Fe5PtNi6 (space group Immm) by TM (remark: another spin order may be lower) → total magnetic moment per formula unit 18.07 μB
InTiO (space group P321) by DFT (r2SCAN) → total magnetic moment per formula unit 0.00 μB
LaCu2O4 (space group C2/c) by DFT (r2SCAN) (remark: the magnetic order is undecided) → total magnetic moment per formula unit 0.00 μB
MnFe2Co3 (space group Cmmm) by hybrid DFT (HSE06) → total magnetic moment per formula unit 15.15 μB
Eu2ZnSiP (space group Cmc21) by PBE+U (remark: another spin order may be lower) → total magnetic moment per formula unit 14.01 μB
Ti3As3Te (space group I-43m) by DFT (PBEsol) → total magnetic moment per formula unit 0.00 μB
CuAsTe2 (space group P3m1) by hybrid DFT (HSE06) → total magnetic moment per formula unit 0.00 μB
CsBaF3 (space group P63/mmc) by DFT (r2SCAN) → total magnetic moment per formula unit 0.00 μB
SiC2F5 (space group P-1) by r2SCAN+rVV10 → total magnetic moment per formula unit 0.00 μB
Na2AgAl3Se6 (space group C2/c) by DFT (r2SCAN) → total magnetic moment per formula unit 0.00 μB
SrMn2Ge2 (space group I4/mmm) by DFT (r2SCAN) → total magnetic moment per formula unit 0.00 μB
Mn4Zn2CN (space group P-3m1) by DFT (r2SCAN) → total magnetic moment per formula unit 0.00 μB
Eu(OH)2Cl (space group P21/m) by DFT (r2SCAN) → total magnetic moment per formula unit 6.0 μB
Rb2MnSiTe4 (space group I-42m) by r2SCAN+rVV10 → total magnetic moment per formula unit 0.00 μB
MoOsB2 (space group P-6m2) by DFT (r2SCAN) → total magnetic moment per formula unit 0.00 μB
AlNbMoO7 (space group P21/c) by r2SCAN+rVV10 → total magnetic moment per formula unit 0.00 μB
Co3FeO4(OH)4 (space group Cm) by DFT (r2SCAN) → total magnetic moment per formula unit 5.00 μB
TiSn2O6 (space group P42/mnm) by hybrid DFT (HSE06) → total magnetic moment per formula unit 0.00 μB
Cr2Cl5 (space group C2/c) by WC (remark: another spin order may be lower) → total magnetic moment per formula unit 7.0 μB
Tl2TaBr2Cl4 (space group C2/m) by r2SCAN+rVV10 → total magnetic moment per formula unit 0.00 μB
MnAu2Ga (space group Fm-3m) by WC (remark: another spin order may be lower) → total magnetic moment per formula unit 3.97 μB
Mg2Mn3O8 (space group P63mc) by DFT-LDA → total magnetic moment per formula unit 9.00 μB
NaBeH3 (space group P212121) by DFT (r2SCAN) → total magnetic moment per formula unit 0.00 μB
CoNiCu6 (space group Cmmm) by DFT (PBEsol) (remark: another spin order may be lower) → total magnetic moment per formula unit 1.5 μB